Calculated properties

formula  symmetry  method  ρ × λ (worst axis) [×10⁻¹⁶ Ω m²]
SnIn2Pd3La3  Amm2, #38  DFT-r2SCAN  29.4